Calculations on TaAlGe [Fdd2] with DFT-r2SCAN yield a conventional cell volume (24 atoms) of 385.0 Å³.
With DFT-r2SCAN, we obtain for sphalerite (ZnS) a cell volume (8 atoms) of 156.6 Å³ and a volume per atom of 19.58 Å³.
With vdW-DF2, we obtain for MgCdZn$_{2}$Se$_{4}$ [I$\bar{4}$2m] a cell volume V of 443.7 Å³ and a number of atoms in the cell of 16.
With r²SCAN+U, we obtain for Ti$_{2}$O$_{3}$ [P2$_{1}$/c] a unit cell volume of 216.4 Å³, a number of formula units Z of 4 and a volume per atom of 10.82 Å³.